First-principles data

r2SCAN+rVV10 run on ordered In₀.₂₅Al₀.₇₅Sb in P-43m finished: E_form = -0.22 eV per atom
SevenNet-0 (machine-learned potential) run on CuNi₄CoW₂ in P4/mmm finished: E_form = -0.04 eV per atom
MACE-MPA-0 (machine-learned potential) run on La₂SbS in Imma finished: E_form = -1.67 eV per atom
r2SCAN+rVV10 run on As₄Te₄SeS in P2/m finished: E_form = -0.05 eV per atom
r2SCAN+rVV10 run on SnY₂As in R-3m finished: E_form = -1.27 eV per atom
HSE run on ordered Ba₀.₅Sr₀.₅Al₂ in Imm2 (remark: doubtful: it includes the strain energy of another functional's geometry) finished: E_form = -0.29 eV per atom
MACE-MPA-0 (machine-learned potential) run on Zn₂BeSe₂Te in P3m1 finished: E_form = -0.63 eV per atom
r²SCAN run on ZnSi₂₃ in Pm-3n finished: E_form = 0.12 eV per atom
r²SCAN run on In₄Pd₂MgBa in Amm2 finished: E_form = -0.53 eV per atom
GGA-PBEsol run on ordered Ta₀.₅Nb₀.₅As in Pc finished: E_form = -0.68 eV per atom
r2SCAN+rVV10 run on RbGeBr₂F in P2₁/m finished: E_form = -1.63 eV per atom
r²SCAN run on NiYAs in P6₃/mmc finished: E_form = -1.17 eV per atom